Computed values

crystal	symmetry	case	method	result
Ca3V2O8	C2/m	electrons	HSE06 with spin–orbit coupling	(S²σ/τ)_max at T = 300 K 12 ×10¹⁰ W/(m K² s); (S²σ/τ)_max at T = 600 K 20 ×10¹⁰ W/(m K² s); (S²σ/τ)_max at T = 900 K 22 ×10¹⁰ W/(m K² s)
Ba2Pt6SnGe	C2/m	-	r2SCAN	electric field gradient V_zz at Ba 3.50 ×10²¹ V/m²; η of the EFG at Ba 0.43; Ba NQCC (absolute value) 20.0 MHz; highest Ba NQR frequency 10.3 MHz; electric field gradient V_zz at Sn -16.5 ×10²¹ V/m²; η of the EFG at Sn 0.01
trigonal Y₂Ir₁₂P₇	P-3, no. 147	-	r2SCAN	elastic stiffness C11 362 GPa; elastic stiffness C12 210 GPa; elastic stiffness C13 177 GPa; elastic stiffness C33 309 GPa; elastic stiffness C44 59.3 GPa; elastic stiffness C14 -32.7 GPa
rhombohedral Mg₇S₅Se₂	R-3m, no. 166	-	PBEsol	calculated band gap 1.9 eV